At the DFT-r2SCAN level, CaRuIrSi₂ (space group I-4m2) shows a volume of the unit cell (Z = 2) of 167.7 Å³ and a volume per atom of 16.77 Å³.